First-principles data

Calculations on trigonal Cu2N2Zr (P-3m1, No. 164) with GGA-PBEsol yield a unit-cell volume (Z = 1) of 53.82 Å³.
Calculations on monoclinic IrSe4Sn (P2/m, No. 10) with rev-vdW-DF2 yield a unit-cell volume (6 atoms) of 137.6 Å³.
Calculations on tetragonal AsF5ORb2 (I4mm, No. 107) with r²SCAN yield a unit-cell volume (18 atoms) of 313.5 Å³.
Calculations on rhombohedral SSeW (R3m, No. 160) with PBE+D3(BJ) yield a unit-cell volume (hexagonal axes, Z = 3) of 166.9 Å³ and a volume per atom of 18.55 Å³.
With r²SCAN, we obtain for Ba3AgSn3 (C2/m) a unit-cell volume of 1021 Å³, a number of formula units Z of 4 and a volume per atom of 36.46 Å³.
Calculations on hexagonal CuFeLi2O9Rh4 (P-6m2, No. 187) with r2SCAN+U yield a unit-cell volume (Z = 1) of 177.1 Å³.
With LDA, we obtain for anatase-type zirconia a unit-cell volume (12 atoms) of 167.7 Å³.
Calculations on monoclinic C8H8BrNTe2 (P2_1, No. 4) with rVV10 yield a unit-cell volume (40 atoms) of 519.7 Å³ and a volume per atom of 12.99 Å³.
With GGA-PBEsol, we obtain for tetragonal AgCu5P (P4/mmm, No. 123) a unit-cell volume of 91.55 Å³, a number of atoms in the cell of 7 and a volume per atom of 13.08 Å³.
With r2SCAN+rVV10, we obtain for NaPF6 (Fm-3m) a unit-cell volume of 456.6 Å³, a number of formula units Z of 4 and a volume per atom of 14.27 Å³.
With r²SCAN, we obtain for B1 calcium telluride a unit-cell volume (8 atoms) of 260.3 Å³ and a volume per atom of 32.54 Å³.
Calculations on rhombohedral Au6Ba2CuGa (R-3m, No. 166) with r²SCAN yield a unit-cell volume (hexagonal axes) of 721.5 Å³ and a number of formula units Z of 3.
With HSE, we obtain for orthorhombic Be2CdS3 (Cmc2_1, No. 36) a unit-cell volume of 414.0 Å³, a number of atoms in the cell of 24 and a volume per atom of 17.25 Å³.
With r2SCAN+U+rVV10, we obtain for orthorhombic Cu2GaO4 (Imma, No. 74) a unit-cell volume of 281.4 Å³ and a number of atoms in the cell of 28.
With HSE06+D3, we obtain for orthorhombic Au2S2SeSn (Cmc2_1, No. 36) a unit-cell volume (Z = 4) of 593.0 Å³.
Calculations on monoclinic MnO16P4V3 (Pm, No. 6) with PBE+U yield a unit-cell volume (24 atoms) of 296.9 Å³ and a volume per atom of 12.37 Å³.